DFT results

Formula  Symmetry  Case  Theory  Remark  Result
WMoTe2Se2  P3m1  -  HSE06 hybrid DFT  -  theoretical band gap 0.64 eV
Cu3OF5  P-1  -  r2SCAN meta-GGA  -  Cu–O nearest-neighbor distance 1.85 Å; Cu–F nearest-neighbor distance 1.91 Å
AgAuIn4  P4/mmm  -  r2SCAN meta-GGA  -  plasma frequency ωp 7.50 eV; vF,rms 12.4 ×10⁵ m/s; figure of merit ρ0λ 11.5 ×10⁻¹⁶ Ω m²; minimum plasma frequency 7.49 eV; maximum Drude plasma frequency 7.52 eV; best-axis ρλ 11.3 ×10⁻¹⁶ Ω m²
9R-BaRuO3  R-3m  -  r2SCAN meta-GGA  -  5p orbital population per Ba atom (occupied states) 5.9; normalized first moment of the occupied Ba 5p projected density of states about the VBM -12.33 eV; 4d orbital population per Ru atom (occupied states) 5.9; normalized first moment of the occupied Ru 4d projected density of states about the VBM -3.82 eV; 2p orbital population per O atom (occupied states) 4.9; normalized first moment of the occupied O 2p projected density of states about the VBM -4.05 eV
Hf4Rh3Zn  I4/mmm  -  r2SCAN meta-GGA  -  DOS(EF) 0.57 per eV per atom
V8Ga2C3N3  P-3m1  Ta substituting for V (next to 3 N), 4.17% Ta  SG4  -  electronic density of states near the Fermi level (within about 0.4 eV) 0.618 states/eV per atom
CuWO4  P-1  -  r2SCAN+U  Some of its fitted couplings may be false, so none of these values can be relied on  ⟨μ_spin(Cu)⟩ including induced moments 1 μB
monoclinic InNbO4  -  -  HSE06 hybrid DFT  -  In–neighbour distance averaged over the 6 closest atoms 2.171 Å
Ti4AlGe7  I-4m2  -  r2SCAN meta-GGA  -  resistivity–mean free path product along the worst axis 96.6 ×10⁻¹⁶ Ω m²
BaAg2O2  I41/amd  -  HSE06 hybrid DFT  -  theoretical band gap 3.06 eV
amorphous Si9Te62Se29  -  -  r2SCAN+rVV10  a learned potential made the glass  specific heat capacity in the harmonic approximation at 500 K 0.234 J g⁻¹ K⁻¹; specific heat capacity in the harmonic approximation at 600 K 0.236 J g⁻¹ K⁻¹
Nb3InC  Cmcm  -  r2SCAN meta-GGA  -  absorption cross section per unit volume of a small sphere in water from 400 to 700 nm 13 μm²/μm³; absorption cross section per unit volume of a small sphere in water from 700 to 1350 nm 4.8 μm²/μm³
Mg4HfPd5  P4/mmm  -  r2SCAN meta-GGA  -  5d orbital population per Hf atom (occupied states) 2.9; hafnium 5d band centre (filled states only, Fermi level at zero) -3.05 eV; 4d orbital population per Pd atom (occupied states) 9.5; palladium 4d band centre (filled states only, Fermi level at zero) -3.41 eV
NaLi2SbBr6  R3  -  r2SCAN+rVV10 shifted to the HSE06 gap  -  long-wavelength limit of the optical refractive index n∞ 2.09; optical permittivity ε_opt 4.35; n(589 nm) 2.20; Δn(λ → ∞) 0.028; birefringence at 589 nm 0.036; Abbe number 12
Cu4Zn2Si2Se5S3  P1  +6.75% shear strain between [001] and [100]  GW (G0W0@HSE06)  -  theoretical band gap 2.14 eV
Ta3Mo3N4  P4mm  -  r2SCAN meta-GGA  -  DOS(EF) 0.30 per eV per atom
TiWAs4  Cm  -  r2SCAN meta-GGA  metallic, and in good metals electrons carry most of the heat  bulk-to-shear modulus ratio 1.32; longitudinal sound velocity 5.60 km/s; sound velocity vT (shear mode) 3.44 km/s; average sound speed v_avg 3.79 km/s; θD 437 K; minimum phonon thermal conductivity 1.0 W/m-K
AgAuAl2Se4  I-4  -  HSE06 hybrid DFT  -  theoretical direct band gap 1.683 eV; hole eff. mass (directional harmonic avg.) 0.445 m_e
amorphous La47Hf30Al23 oxide  -  -  r2SCAN+rVV10  a learned potential made the glass  specific mass 6.65 g/cm³
NaLiTe  P42/mmc  -  DFT (PBEsol)  without LO-TO splitting  highest-frequency Γ mode without LO–TO splitting 296 cm⁻¹
InAsO3  Pnma  -  PBE0  -  formation energy per atom -1.37 eV per atom
Rb2SeI2Cl4  I4/m  vacant I site (Va_I)  r2SCAN+rVV10 with HSE06 band edges  -  charge-state transition level (1+/0) referenced to the VBM 0.81 eV; donor ionization energy (1+/0) 1.19 eV; acceptor ionization energy (0/1-) 1.53 eV; charge-state transition level (0/1-) under the CBM 0.48 eV
C8H10BaN2O7  C2/c  -  r2SCAN+rVV10  -  mean Ba Bader volume 24.2 Å3; mean C Bader volume 6.3 Å3; mean O Bader volume 17.1 Å3; mean N Bader volume 10.4 Å3; mean H Bader volume 4.8 Å3
LaSn5  Immm  -  r2SCAN meta-GGA  metallic, and in good metals electrons carry most of the heat  bulk-to-shear modulus ratio 2.09; longitudinal sound velocity 3.57 km/s; sound velocity vT (shear mode) 1.93 km/s; average sound speed v_avg 2.15 km/s; θD 210 K; minimum phonon thermal conductivity 0.44 W/m-K